First-principles data

| Compound | Symmetry | Case | Functional | Remark | Result |
|---|---|---|---|---|---|
| C8H8Cl4N4Zn | Cmcm, No. 63 | - | r²SCAN+rVV10 | - | convex hull distance ΔE_hull 122 meV atom⁻¹; atomisation energy per atom 4.65 eV/atom; crystal density 2.06 g cm⁻³ |
| titanium molybdenum carbide (Ti2Mo2C3) | C2/m, No. 12 | - | r2SCAN meta-GGA | - | density of states at the Fermi level 0.35 per eV per atom |
| Rb4Mg2PbSn | Amm2 | - | r2SCAN meta-GGA | - | a-axis electron effective mass 0.11 m0; effective mass of electrons along the crystallographic b axis 0.15 m0; effective electron mass in the c direction 0.19 m0 |
| Al2AsPSe8 | C2, No. 5 | - | rVV10 | - | transverse wave speed c_T in a polycrystalline solid 1.501 km/s; elastic-constant Debye temperature T_D 166.8 K |
| URbOBr4 | C2/m, No. 12 | - | r²SCAN+rVV10 | - | in-plane conduction-band effective mass 18 m0; electron density-of-states effective mass 13 m0; effective density of states for electrons at T = 300 K 1.2e+21 per cm³; energy separation to the next conduction band of the same spin 0.04 eV; density of states effective mass of holes 31 m0; N_V (300 K) 4.3e+21 per cm³ |
| WN(10-12) [P-6m2]/BaWO4(001) [I4_1/a] junction | - | - | r²SCAN+rVV10 | - | shortest nearest-neighbour distance across the interface 1.96 Å; interface dipole barrier 0.92 eV |
| La-Ag-In compound La4AgIn12 | Im-3m, No. 229 | - | r2SCAN meta-GGA | - | lightness in the CIE L*a*b* color space 87; a* (CIELAB colour) 0.00; CIELAB yellow-blue coordinate b* 6; C* (CIELAB color) 6 |
| Ga3In2AsP4 | R3m, No. 160 | - | PET-OMat-S+D3(BJ) (machine-learned potential) | without LO-TO splitting | highest optical phonon frequency at Γ 370 cm⁻¹ |
| calcium vanadium oxide (CaV2O5) | Pmmn, No. 59 | V 2p3/2 core level | r²SCAN+U | - | binding energy relative to the valence band maximum 516.82 eV |
| RaICl | Pnma, No. 62 | - | r²SCAN+rVV10 | - | 5p orbital population per I atom (occupied states) 5.8; normalized first moment of the occupied I 5p projected density of states about the VBM -0.90 eV; 3p orbital population per Cl atom (occupied states) 5.8; normalized first moment of the occupied Cl 3p projected density of states about the VBM -2.06 eV |
| Ba-Au-Sn compound BaAu3Sn4 | P4/mmm, No. 123 | - | r2SCAN meta-GGA | - | 5p orbital population per Ba atom (occupied states) 6.0; occupied Ba 5p band center relative to the Fermi level -13.94 eV; 5d orbital population per Au atom (occupied states) 9.6; occupied Au 5d band center relative to the Fermi level -5.00 eV; 5s orbital population per Sn atom (occupied states) 1.7; occupied Sn 5s band center relative to the Fermi level -7.16 eV |
| lanthanum titanium oxide (La3Ti2O7) | I4/mmm, No. 139 | (001) facet, top layer TiO2, then LaO | r2SCAN meta-GGA | - | work function φ 2.1 eV |